Formula  Symmetry  System  Functional  Remark  Result  lab value
rhombohedral Rb2K2HgSb2  R-3m  T/K = 300  r2SCAN+rVV10  -  lattice thermal conductivity within one 100 nm grain (a) 0.61 W/(m K); lattice thermal conductivity within one 100 nm grain (b) 0.61 W/(m K); lattice thermal conductivity within one 100 nm grain (c) 0.52 W/(m K)  -
rhombohedral ZnGa4As4S  R3m  Mg substituting for Ga (MgGa), Wyckoff position 3a (0, 0, 0.4)  r2SCAN with HSE06 band edges  -  transition level above valence band (0/-1) 0.04 eV; transition level below conduction band (0/-1) 1.39 eV  -
rhombohedral InGaAl5P7  R3m  (0001)-plane biaxial strain: -1%  HSE06  -  theoretical smallest direct gap 2.443 eV; hole mass (harmonic mean over directions) 0.388 m_e; energy relative to the unstrained cell 2.569 meV/atom; mean in-plane stress, positive in tension -1.967 GPa  -
InAs0.9375P0.0625/InAs0.5P0.5 grown on InAs0.9375P0.0625(110)  -  -  HSE06 with spin–orbit coupling  -  electron barrier from the first layer into the second 0.124 eV; hole barrier from the first layer into the second 0.134 eV; theoretical first layer's gap 0.357 eV; theoretical second layer's gap 0.615 eV  -
wolframite-type magnesium wolframate  -  -  r²SCAN  -  rms displacement at 298 K (O, a) 0.075 Å; rms displacement at 298 K (O, b) 0.078 Å; rms displacement at 298 K (O, c) 0.077 Å  -
orthorhombic FeNi5  Cmmm  -  PBEsol  -  resistivity at 300 K (a) 1.9 μΩ cm; resistivity at 300 K (b) 2.0 μΩ cm; resistivity at 300 K (c) 2.0 μΩ cm  -
orthorhombic BeIn2O4  Pnma  -  r²SCAN  -  lattice thermal conductivity along a at 300 K by the Boltzmann equation in r2SCAN 11.93 W/(m K); lattice thermal conductivity along b at 300 K by the Boltzmann equation in r2SCAN 15.82 W/(m K); lattice thermal conductivity along c at 300 K by the Boltzmann equation in r2SCAN 10.43 W/(m K); free path beyond which half of the heat is carried at 300 K by the Boltzmann equation in r2SCAN 110.5 nm; mean lattice thermal conductivity with one isotope of each element at 300 K by the Boltzmann equation in r2SCAN 12.74 W/(m K); share of the heat-carrying phonons' scattering that is by four-phonon collisions at 300 K by the Boltzmann equation in r2SCAN 3.7 %  -
CaAu4In  Cmmm  -  r²SCAN  -  interband ε2 (0.5 eV) 48; interband ε2 (0.75 eV) 48; interband ε2 (1 eV) 41; interband ε2 (1.25 eV) 27; interband ε2 (1.5 eV) 22; interband ε2 (2 eV) 15  -
orthorhombic NbNiZn  Pmma  -  r²SCAN  -  mean interband ε2 from 800 to 2500 nm 40  -
monoclinic divanadium pentoxide  C2/m  electrons in the conduction band  r2SCAN with spin–orbit coupling  -  Seebeck coefficient at 300 K (doping 1e+18 per cm³) -648 μV/K; Seebeck coefficient at 300 K (doping 1e+19 per cm³) -451 μV/K; Seebeck coefficient at 300 K (doping 1e+20 per cm³) -258 μV/K; Seebeck coefficient at 300 K (doping 1e+21 per cm³) -99 μV/K  -
monoclinic NbV3O8  Cm  -  r2SCAN+U and HSE06  -  highest polar longitudinal frequency 957 cm-1  -
glassy Si33.33O66.67  -  S substituting for Si (SSi), mean over sites, Fermi level at the valence band's top, against orthorhombic S8 and Si  r²SCAN  the same calculation in HSE06 failed its lab check; a learned potential made the glass  formation energy (charge +2) 5.07 eV; formation energy (charge +1) 7.01 eV; formation energy (charge 0) 8.29 eV; formation energy (charge -1) 12.91 eV  -
Ba4MgIn  P4/mmm  neutral Mg-on-Ba antisite (13-fold site), 24-atom cell, from the pure elements  vdW-DF2  doubtful: it includes the strain energy of another functional's geometry  defect formation energy 0.73 eV  -
trigonal Sr3AuIn3Ge2  P31m  neutral In antisite on the Ge site (InGe), supercell size: 27 atoms, reference: pure elements  r²SCAN  doubtful: it includes the strain energy of another functional's geometry  defect formation energy 0.69 eV  -
cubic triiron aluminide  Fm-3m  (331) slab  r²SCAN  -  work function 4.33 eV  -
SnGe7Te8  R3m  -  r2SCAN with spin–orbit coupling  The undoped crystal's own electrons and holes change the coefficient by 10 μV/K or more up to 10¹⁸ per cm³ at 600 K and up to 10¹⁹ at 900 K, and the second set's often at heavier doping and lower temperature too. Those values hang on the gap, and on giving electrons and holes the same relaxation time. r2SCAN usually makes a gap too narrow. HSE06 gives these bands a gap of 0.53 eV  undoped conductivity over relaxation time (300 K) 0.0014 ×10¹⁸ per Ω m s; undoped conductivity over relaxation time (600 K) 0.19 ×10¹⁸ per Ω m s; undoped conductivity over relaxation time (900 K) 1.4 ×10¹⁸ per Ω m s  -
Li2CoSnS4  Pc  -  r²SCAN  -  mean phonon frequency (Li) 324 cm-1; mean phonon frequency (Co) 178 cm-1; mean phonon frequency (Sn) 144 cm-1; mean phonon frequency (S) 237 cm-1  -
cubic Mg3Ru2  P4_132  -  r²SCAN  -  density 5.54 g/cm³; energy above competing phases -136 meV/atom; cohesive energy 3.68 eV/atom; states at Fermi level 0.36 per eV per atom  -
tetragonal LaZnSbO  P4/nmm  Zn vacancy (VZn)  HSE06  -  transition level above valence band (0/-1) 0.01 eV; transition level below conduction band (0/-1) 0.57 eV; transition level above valence band (-1/-2) 0.05 eV; transition level below conduction band (-1/-2) 0.53 eV  -
Cu8HfTa7O24  P2  -  r²SCAN  -  energy of formation -2.30 eV per atom  -
ottemannite Sn2S3  Pnma  -  r2SCAN0  -  theoretical band gap 2.41 eV  band gap = 1.09 eV
monoclinic calcium selenite  P2_1/c  (010)-plane biaxial strain: +1.5%  PBEsol  -  volume 14.4 Å³ per atom  -
triclinic NdCuW2O8  P-1  electrons in the conduction band  HSE06  -  highest power factor over relaxation time (300 K) 8.4 ×10¹⁰ W/(m K² s); highest power factor over relaxation time (600 K) 19 ×10¹⁰ W/(m K² s); highest power factor over relaxation time (900 K) 26 ×10¹⁰ W/(m K² s)  -
rhombohedral Tl3In3GeBr8  R-3m  -  r2SCAN+rVV10  -  field gradient Vzz (Ge) 0.036 ×10²¹ V/m²; field gradient's asymmetry (Ge) 0.00; quadrupole coupling size (Ge) 0.171 MHz; highest NQR line (Ge) 0.028 MHz  -